First-principles data

At the r2SCAN+rVV10 level, BaGaAlSe4 (P4/nbm) shows a phonon entropy at 50 K of 39.2 J/(mol K), a phonon entropy at 100 K of 101.5 J/(mol K), a phonon entropy at 200 K of 195.3 J/(mol K), a phonon entropy at 298 K of 258.3 J/(mol K), a phonon entropy at 600 K of 375.9 J/(mol K) and a phonon entropy at 1000 K of 464.1 J/(mol K).
At the DFT (r2SCAN) level, Cu₅PtPd₂ (I4/mmm) shows a distance to the convex hull of 10 meV atom⁻¹, a cohesive energy of the solid of 4.30 eV per atom, a N(E_F) of 0.34 per eV per atom, a bare electronic specific heat coefficient γ of 6.40 mJ/(mol K²), a density ρ of 11.68 g/cc and a ΔH_f (incl. SOC) of -0.125 eV per atom.
According to PBEsol+DMFT, Al₃IrNb₂ (P6₃/mmc) has an electronic specific-heat coefficient γ of 8.220 mJ/(mol K²).
At the PBEsol+DMFT level, δ-Al₃Ni₂ shows an electronic specific-heat coefficient γ of 3.490 mJ/(mol K²).
At the PBEsol+DMFT level, Pt₂Mo (Immm) (-2% (010) biaxial strain) shows an electronic specific-heat coefficient γ of 4.512 mJ/(mol K²).
According to PBEsol+DMFT, CdCoLa₂Mg (P4/mmm) has an electronic specific-heat coefficient γ of 9.215 mJ/(mol K²).
According to r2SCAN+rVV10, Ba₄Te₃Se (Cmmm) has a C_V at 50 K of 124.0 J/(mol K), a C_V at 100 K of 175.2 J/(mol K), a C_V at 200 K of 192.8 J/(mol K), a C_V at 298 K of 196.8 J/(mol K), a C_V at 600 K of 198.4 J/(mol K) and a C_V at 1000 K of 199.2 J/(mol K).
According to r2SCAN+rVV10, SbSe2 (R-3m) has a distance to the convex hull of 62 meV atom⁻¹, a cohesive energy of the solid of 2.91 eV per atom, a N(E_F) of 0.63 per eV per atom, a bare electronic specific heat coefficient γ of 4.47 mJ/(mol K²), a density ρ of 5.80 g/cc and a ΔH_f (incl. SOC) of -0.173 eV per atom.
At the DFT (r2SCAN) level, Ca4TiN4 (P-1) shows a phonon entropy at 50 K of 7.2 J/(mol K), a phonon entropy at 100 K of 37.8 J/(mol K), a phonon entropy at 200 K of 114.3 J/(mol K), a phonon entropy at 298 K of 180.0 J/(mol K), a phonon entropy at 600 K of 319.5 J/(mol K) and a phonon entropy at 1000 K of 429.3 J/(mol K).
According to DFT (r2SCAN), Ga₁₆Pt₉Ba₂ (Immm) has a distance to the convex hull of 5 meV atom⁻¹, a cohesive energy of the solid of 4.44 eV per atom, a N(E_F) of 0.36 per eV per atom, a bare electronic specific heat coefficient γ of 22.7 mJ/(mol K²), a density ρ of 10.83 g/cc and a ΔH_f (incl. SOC) of -0.697 eV per atom.
At the r2SCAN+rVV10 level, BiSr₃S₄ (I4/mmm) shows a distance to the convex hull of 94 meV atom⁻¹, a cohesive energy of the solid of 4.46 eV per atom, a N(E_F) of 0.12 per eV per atom, a bare electronic specific heat coefficient γ of 2.24 mJ/(mol K²), a density ρ of 4.63 g/cc and a ΔH_f (incl. SOC) of -1.892 eV per atom.
According to r2SCAN+rVV10, amorphous La₂₀.₂Al₁₂Hf₁₀.₇O₃₂N₂₅.₁ (remark: a learned potential made the glass) has a phonon entropy S_ph (T = 300 K) of 2.63 k_B per atom and a vibrational zero-point energy of 64.5 meV atom⁻¹.